First-principles data

| formula | symmetry | case | theory | remark | result |
|---|---|---|---|---|---|
| Ni<sub>2</sub>RuAl<sub>4</sub> | R3m, #160 | - | hybrid DFT (HSE06) | - | calculated band gap 0.0 eV |
| RuIrO<sub>4</sub> | Cmmm, #65 | point defect V<sub>Ir</sub> (q = 0), Ir-rich chemical potentials | DFT (r2SCAN) | - | unrelaxed formation energy 5.60 eV; change of net moment 0.0 μB |
| La4YS4 | I4/m | - | r²SCAN+rVV10 | - | elastic constant (C16) 18.6 GPa |
| ordered InP<sub>0.75</sub>Sb<sub>0.25</sub> | R3m, #160 | (11-20) slab, 6.4 Å thick layer | DFT (r2SCAN) | - | surface ionization energy 5.2 eV |
| CaW<sub>2</sub>Si<sub>2</sub>C | P4/mmm, #123 | - | DFT (r2SCAN) | - | field gradient Vzz (Ca) -2.31 ×10²¹ V/m²; field gradient's asymmetry (Ca) 0.00; quadrupole coupling size (Ca) 2.28 MHz; highest NQR line (Ca) 0.488 MHz; field gradient Vzz (W) 45.8 ×10²¹ V/m²; field gradient's asymmetry (W) 0.60 |
| YCo | Pnma, #62 | - | DFT (r2SCAN) | - | field gradient Vzz (Y) -7.66 ×10²¹ V/m²; field gradient's asymmetry (Y) 0.34; field gradient Vzz (Co) -3.84 ×10²¹ V/m²; field gradient's asymmetry (Co) 0.17; quadrupole coupling size (Co) 39.0 MHz; highest NQR line (Co) 8.34 MHz |
| C | Fd-3m | Al on C's site next to interstitial C | hybrid DFT (HSE06) | another spin is within 0.1 eV | net spin moment (charge -1) 0 μB |
| Sc<sub>2</sub>Mn<sub>3</sub> | Cmce, #64 | - | DFT (r2SCAN) | - | shear modulus 30.9 GPa; Young's modulus 78.6 GPa; Poisson ratio 0.27; density 4.62 g/cm³; hydrostatic bulk modulus 57.2 GPa; universal anisotropy index 1.1 |
| Pd<sub>3</sub>Sb<sub>2</sub>S<sub>2</sub> | I2<sub>1</sub>3, #199 | point defect Pd<sub>Sb</sub> (q = 0), supercell of 28 atoms | MS1 | doubtful: the cells may differ in a second way, such as a distortion that only some of them made, so their differences needn't come from the stated change | density of states within about 0.4 eV of the Fermi level 0.322 states/eV per atom |
| Ni<sub>2</sub>SbSe<sub>2</sub> homobilayer | - | - | r²SCAN+rVV10 | - | normal stiffness 83.1 GPa/nm; shear stiffness 28.4 GPa/nm; gap between the layers' outermost nuclei 2.658 Å |
| CsNa<sub>2</sub>Au<sub>3</sub>Sb<sub>2</sub> | R-3m, #166 | - | WC | - | shear modulus (Hill average) 13.90 GPa; Young's modulus (Hill average) 35.52 GPa; elastic constant C11 45.24 GPa; elastic constant C12 23.32 GPa; elastic constant C13 19.31 GPa |
| Ca<sub>2</sub>Rh<sub>3</sub>GaGe<sub>4</sub> | P-4m2, #115 | - | DFT (r2SCAN) | - | electrons per atom (filled shells, Ge 4s) 1.4; band centre from the Fermi level (filled shells, Ge 4s) -9.13 eV; electrons per atom (filled shells, Ge 4p) 2.9; band centre from the Fermi level (filled shells, Ge 4p) -3.49 eV |
| Zr2RhPt3Si4 | P-4m2 | - | DFT (r2SCAN) | - | states at the Fermi level 0.23 per eV per atom |
| YNi2Sn2 | P4/nmm | - | DFT (r2SCAN) | - | states at the Fermi level per eV per atom of its element (Y 4d) 0.65; states at the Fermi level per eV per atom of its element (Ni 3d) 0.50; states at the Fermi level per eV per atom of its element (Sn 5s) 0.028; states at the Fermi level per eV per atom of its element (Sn 5p) 0.30 |
| AsSeS | P2<sub>1</sub>, #4 | - | r²SCAN + spin-orbit coupling | The undoped crystal's own electrons and holes change the coefficient by 10 μV/K or more up to 10¹⁸ per cm³ at 900 K, and the second set's often at heavier doping and lower temperature too. Those values hang on the gap, and on giving electrons and holes the same relaxation time. r2SCAN usually makes a gap too narrow. HSE06 gives these bands a gap of 1.90 eV | undoped Seebeck coefficient with scattering by density of states (900 K) 145 μV/K |
| Fm-3m ErAs(100)/F-43m ZnS(110) | - | - | r²SCAN+rVV10 | - | shortest distance across 2.57 Å; interface dipole -0.790 eV |